According to r²SCAN+rVV10, orthorhombic cesium thiocyanate [Pnma] has an elastic constant C33 of 33.9 GPa, an elastic constant C44 of 3.3 GPa and an elastic constant C66 of 4.1 GPa.
At the LAK level, RTP (rubidium titanyl phosphate) shows an elastic constant C33 of 170 GPa, an elastic constant C44 of 57.3 GPa and an elastic constant C66 of 47.5 GPa.
At the vdW-DF2 level, chalcopyrite cadmium tin arsenide shows an elastic constant C33 of 52.2 GPa, an elastic constant C44 of 25.4 GPa and an elastic constant C66 of 24.4 GPa.
At the PBEsol level, Rb2CdTiO4 [I-4] shows an elastic constant C33 of 38.60 GPa, an elastic constant C44 of 19.61 GPa, a Poisson's ratio (Hill average) of 0.366, a longitudinal speed of sound in a polycrystal of 3.741 km/s, a transverse speed of sound in a polycrystal of 1.720 km/s and an elastic Debye temperature of 218.7 K.
According to PBEsol, rhombohedral Sc3Hf5P8 [R-3m] has an elastic constant C33 of 204.7 GPa, an elastic constant C44 of 112.6 GPa and a Poisson's ratio (Hill average) of 0.250.
At the PBEsol level, ZrPdTe4 [P-3m1] shows an elastic constant C33 of 56.68 GPa, an elastic constant C44 of 23.53 GPa, a resistivity times mean free path, ρλ (mean over directions) of 31.32 10⁻¹⁶ Ω m², a resistivity times mean free path, ρλ (in the basal plane) of 26.07 10⁻¹⁶ Ω m², a resistivity times mean free path, ρλ (along c) of 52.38 10⁻¹⁶ Ω m² and a Poisson's ratio (Hill average) of 0.253.
According to r²SCAN0, cubic iridium triarsenide [Im-3] has an elastic constant C33 of 319 GPa, an elastic constant C44 of 105 GPa and an elastic constant C66 of 105 GPa.
According to r²SCAN+D3, spinel-type potassium tetracyanomercurate has an elastic constant C33 of 22.8 GPa, an elastic constant C44 of 1.7 GPa and an elastic constant C66 of 1.7 GPa.
At the PBEsol level, In2CN2O2 [P63/mmc] shows an elastic constant C33 of 223.3 GPa, an elastic constant C44 of 12.81 GPa, a Poisson's ratio (Hill average) of 0.434, a longitudinal speed of sound in a polycrystal of 5.391 km/s, a transverse speed of sound in a polycrystal of 1.838 km/s and an elastic Debye temperature of 268.5 K.
Experiment gives CsI (Pm-3m) a C44 of 6.29 GPa (CsCl type, single crystal, 298 K, adiabatic). According to HSE06+D3, CsCl-type CsI [Pm-3m] has an elastic constant C33 of 26.7 GPa, an elastic constant C44 of 9.2 GPa and an elastic constant C66 of 9.2 GPa.